Task: estimate the r2SCAN result for Ni₄PdCu₃ (P2/c, monoclinic).
Answer: average QTAIM charge of Ni 0.04 e, average QTAIM charge of Pd -0.40 e and average QTAIM charge of Cu 0.08 e

Task: estimate the r²SCAN+U+rVV10 result for cesium tetrabromocuprate (Pnma, orthorhombic).
Answer: average QTAIM charge of Cs 0.85 e, average QTAIM charge of Cu 0.77 e and average QTAIM charge of Br -0.62 e